DFT results

[r2SCAN] Mg₅Pd₂In₅ (#12): Re(ε) at 633 nm = -22, imaginary permittivity ε″ at 633 nm = 20
[r2SCAN+rVV10] CaYTeSe (#160): Re(ε) at 633 nm = 1.5, imaginary permittivity ε″ at 633 nm = 2.0
[r2SCAN] TiNbMoRh (P4mm): Re(ε) at 633 nm = -8.1, imaginary permittivity ε″ at 633 nm = 43
[r2SCAN] ZrBe (#63): Re(ε) at 633 nm = -2.0, imaginary permittivity ε″ at 633 nm = 15
[r2SCAN] CaNi₄Sn (#216): Re(ε) at 633 nm = -3.1, imaginary permittivity ε″ at 633 nm = 11
[r2SCAN] MgPt5Bi (P4/mmm): Re(ε) at 633 nm = -9.0, imaginary permittivity ε″ at 633 nm = 32
[r2SCAN] Pd2Cu2Au (C2/m): Re(ε) at 633 nm = -8.5, imaginary permittivity ε″ at 633 nm = 17
[r2SCAN] Ca₂AgIn₅ (#139): Re(ε) at 633 nm = -24, imaginary permittivity ε″ at 633 nm = 16
[r2SCAN] LaZn₄Ga₃ (#123): Re(ε) at 633 nm = 8.9, imaginary permittivity ε″ at 633 nm = 24
[r2SCAN] ScRh₂Al (#225): Re(ε) at 633 nm = -6.4, imaginary permittivity ε″ at 633 nm = 17
[r2SCAN] CaRuIrGa₂ (#129): Re(ε) at 633 nm = -9.3, imaginary permittivity ε″ at 633 nm = 21
[r2SCAN] α-PbO₂ (#60): Re(ε) at 633 nm = 6.3, imaginary permittivity ε″ at 633 nm = 2.9
[r2SCAN] Mg2HfNb3N6 (C2/m): Re(ε) at 633 nm = -4.0, imaginary permittivity ε″ at 633 nm = 9.5
[r2SCAN] Zr₆SnSb₂ (#189): Re(ε) at 633 nm = -10, imaginary permittivity ε″ at 633 nm = 20
[r2SCAN] CaGeSi (#166): Re(ε) at 633 nm = 17, imaginary permittivity ε″ at 633 nm = 15
[r2SCAN] CaTiPd2 (P4/mmm): Re(ε) at 633 nm = -3.9, imaginary permittivity ε″ at 633 nm = 14
[r2SCAN] Ta3Be2B4 (C2/m): Re(ε) at 633 nm = 6.1, imaginary permittivity ε″ at 633 nm = 22
[r2SCAN] Ti₃Te (#221): Re(ε) at 633 nm = -1.7, imaginary permittivity ε″ at 633 nm = 23
[r2SCAN] Ti3Ga5 (Cmcm): Re(ε) at 633 nm = 3.6, imaginary permittivity ε″ at 633 nm = 19
[r2SCAN] La₂RhSi₂ (#12): Re(ε) at 633 nm = 0.69, imaginary permittivity ε″ at 633 nm = 16
[r2SCAN] Y₃Zn₉Ge₂ (#71): Re(ε) at 633 nm = -0.92, imaginary permittivity ε″ at 633 nm = 23
[r2SCAN] Sc₅IrCu₄ (#123): Re(ε) at 633 nm = -3.0, imaginary permittivity ε″ at 633 nm = 8.2
[r2SCAN] ordered ZrIn₀.₇₅Al₀.₂₅ (#123): Re(ε) at 633 nm = 2.5, imaginary permittivity ε″ at 633 nm = 17
[r2SCAN] Y₃IrAg₂ (#65): Re(ε) at 633 nm = -3.4, imaginary permittivity ε″ at 633 nm = 10